DFT results

r²SCAN+rVV10 predicts that Ba$_{8}$Sb$_{5}$S (#82) has an elastic stiffness C16 of -3.1 GPa. r²SCAN predicts that Ti8InBi2 (C2/m) has an elastic stiffness C11 of 157 GPa, an elastic stiffness C12 of 67.1 GPa, an elastic stiffness C13 of 42.2 GPa, an elastic stiffness C22 of 171 GPa, an elastic stiffness C23 of 73.3 GPa and an elastic stiffness C33 of 204 GPa. r²SCAN gives Mn$_{4}$AuC$_{2}$As (#187) an elastic stiffness C11 of 271 GPa, an elastic stiffness C12 of 104 GPa, an elastic stiffness C13 of 117 GPa, an elastic stiffness C33 of 271 GPa and an elastic stiffness C44 of 87.7 GPa. r²SCAN predicts that HfRh$_{4}$Zn$_{2}$Ge (#123) has an elastic stiffness C11 of 307 GPa, an elastic stiffness C12 of 137 GPa, an elastic stiffness C13 of 181 GPa, an elastic stiffness C33 of 252 GPa, an elastic stiffness C44 of 93.1 GPa and an elastic stiffness C66 of 110 GPa. r²SCAN gives CaGeF$_{6}$ (#225) an elastic stiffness C11 of 173 GPa, an elastic stiffness C12 of 12.9 GPa and an elastic stiffness C44 of 10.5 GPa. r²SCAN predicts that CsNa$_{2}$BO$_{3}$ (#59) has an elastic stiffness C11 of 138 GPa, an elastic stiffness C12 of 22.3 GPa, an elastic stiffness C13 of 17.4 GPa, an elastic stiffness C22 of 93.8 GPa, an elastic stiffness C23 of 31.6 GPa and an elastic stiffness C33 of 113 GPa. r²SCAN gives CaBe2N2 (I4/mcm) an elastic stiffness C11 of 295 GPa, an elastic stiffness C12 of 231 GPa, an elastic stiffness C13 of 24.2 GPa, an elastic stiffness C33 of 134 GPa, an elastic stiffness C44 of 45.1 GPa and an elastic stiffness C66 of 192 GPa. r²SCAN gives Y$_{5}$Cu (#123) an elastic stiffness C11 of 90.2 GPa, an elastic stiffness C12 of 15.7 GPa, an elastic stiffness C13 of 34.5 GPa, an elastic stiffness C33 of 55.7 GPa, an elastic stiffness C44 of 33.8 GPa and an elastic stiffness C66 of 16.7 GPa. r²SCAN gives Sc$_{6}$AsP$_{5}$ (#12) an elastic stiffness C44 of 80.0 GPa, an elastic stiffness C55 of 79.6 GPa, an elastic stiffness C66 of 67.5 GPa, an elastic stiffness C15 of -17.2 GPa, an elastic stiffness C25 of 17.5 GPa and an elastic stiffness C35 of 0.2 GPa. r²SCAN+rVV10 gives Pt2GeO6 (C2/m) an elastic stiffness C11 of 150 GPa, an elastic stiffness C12 of 73.7 GPa, an elastic stiffness C13 of 118 GPa, an elastic stiffness C22 of 360 GPa, an elastic stiffness C23 of 65.7 GPa and an elastic stiffness C33 of 156 GPa. r²SCAN predicts that Au$_{3}$SbS$_{3}$ (#161) has an elastic stiffness C11 of 44.8 GPa, an elastic stiffness C12 of 19.1 GPa, an elastic stiffness C13 of 27.8 GPa, an elastic stiffness C33 of 52.1 GPa, an elastic stiffness C44 of 19.5 GPa and an elastic stiffness C14 of 1.5 GPa. r²SCAN gives Ge$_{7}$Si$_{25}$ (#1) an elastic stiffness C45 of 0.0 GPa, an elastic stiffness C46 of 0.0 GPa and an elastic stiffness C56 of 0.0 GPa.